Calculations on a-Hf-Ta-Te-O (cation ratio Hf:Ta:Te = 40:23:37) with r2SCAN+rVV10 (remark: a learned potential made the glass) yield a vibrational entropy at 300 K of 2.60 k_B per atom and a phonon zero-point energy of 66.8 meV atom⁻¹.

With r2SCAN, we obtain for DyZnPO (R-3m, no. 166) a S<sub>vib</sub>(50 K) of 9.6 J/(mol K), a S<sub>vib</sub>(100 K) of 33.2 J/(mol K), a S<sub>vib</sub>(200 K) of 76.4 J/(mol K), a S<sub>vib</sub>(298 K) of 109.2 J/(mol K), a S<sub>vib</sub>(600 K) of 174.0 J/(mol K) and a S<sub>vib</sub>(1000 K) of 223.6 J/(mol K).

With r2SCAN, we obtain for ZrRhIrZn (F-43m, no. 216) an energy above the hull (EAH) of 0.0 meV atom⁻¹, an E<sub>coh</sub> of 5.73 eV/atom, a density of states at the Fermi level of 0.12 per eV per atom, an unenhanced Sommerfeld coefficient γ of 1.16 mJ/(mol K²), a crystallographic density D<sub>x</sub> of 12.09 g/cm^3 and a formation energy E<sub>f</sub> calculated with spin–orbit coupling (SOC) of -0.788 eV/atom.

Calculations on La<sub>11</sub>Ni<sub>4</sub>Si<sub>6</sub> (C2/m, no. 12) with r2SCAN yield an energy above the hull (EAH) of 0.0 meV atom⁻¹, an E<sub>coh</sub> of 4.91 eV/atom, a density of states at the Fermi level of 0.57 per eV per atom, an unenhanced Sommerfeld coefficient γ of 28.4 mJ/(mol K²) and a crystallographic density D<sub>x</sub> of 5.88 g/cm^3.

Calculations on VSiO<sub>2</sub> (R-3m, no. 166) with PBEsol+DMFT yield a Sommerfeld coefficient of 11.872 mJ/(mol K²).

Calculations on CN$_{2}$Nb$_{3}$W (Imm2) with PBEsol+DMFT yield a Sommerfeld coefficient of 6.447 mJ/(mol K²).

With PBEsol+DMFT, we obtain for HfVNi2Ge4 (P4mm) a Sommerfeld coefficient of 26.920 mJ/(mol K²).

With r2SCAN+rVV10, we obtain for AlNb<sub>4</sub>Te<sub>4</sub> (Pbam, no. 55) an energy above the hull (EAH) of 0.0 meV atom⁻¹, an E<sub>coh</sub> of 5.08 eV/atom, a density of states at the Fermi level of 0.70 per eV per atom, an unenhanced Sommerfeld coefficient γ of 14.76 mJ/(mol K²), a crystallographic density D<sub>x</sub> of 6.36 g/cm^3 and a formation energy E<sub>f</sub> calculated with spin–orbit coupling (SOC) of -0.541 eV/atom.